We ran r2SCAN on TiRuRhZn intermetallic (space group P4mm) and found that its states at the Fermi level is 0.48 per eV per atom.

We ran r2SCAN on PbZn(SO<sub>4</sub>)<sub>2</sub> (space group R-3) and found that its field gradient Vzz (S) is -0.079 ×10²¹ V/m², its field gradient's asymmetry (S) is 0.00, its quadrupole coupling size (S) is 0.133 MHz and its highest NQR line (S) is 0.067 MHz.

When Pt<sub>3</sub>AuInSn intermetallic (space group P3m1) is calculated with HSE06, the energy of formation is -0.44 eV per atom.

When RbCO<sub>2</sub>N<sub>5</sub> (space group Cc) is calculated with r2SCAN, the powder d is 1.72 pm/V, the largest d with pump and harmonic polarised alike is 2.75 pm/V and the Miller ratio is 0.608 pm/V.